Calculated properties

## Rh2CuAl in Fm-3m
DFT (PBEsol) results
unit-cell volume: 205.4 Å³
number of formula units Z: 4

## Li2Mo2O5(SeO3)2 in Pmn21
revPBE+D3 results
unit-cell volume (Z = 12): 2674 Å³

## Al6P4SbAs in Cm
DFT (PBEsol) results
unit-cell volume: 531.2 Å³
number of formula units Z: 2

## rock-salt PbSe in Fm-3m
DFT-LDA results
unit-cell volume: 220.5 Å³
number of formula units Z: 4
volume per atom: 27.57 Å³

## NbNi3 in Pmmn
DFT (PBEsol) results
unit-cell volume (8 atoms): 95.02 Å³
volume per atom: 11.88 Å³

## LaTh3Ru4 in P21/m
DFT (r2SCAN) results
unit-cell volume: 360.0 Å³
number of formula units Z: 2
volume per atom: 22.50 Å³

## MgUF6 in Fm-3m
DFT (r2SCAN) results
unit-cell volume (32 atoms): 578.6 Å³

## Ge3Sn4 in C2/m
DFT (PBEsol) results
unit-cell volume: 340.6 Å³
number of atoms in the cell: 14
volume per atom: 24.33 Å³